DFT results

## UFe3B2 [P6/mmm]
r2SCAN results
μ_0M_s: 0.22 T
spin polarization at the Fermi level: -59 %

## BaCuBe2F8 [C2/m]
r2SCAN results
μ_0M_s: 0.073 T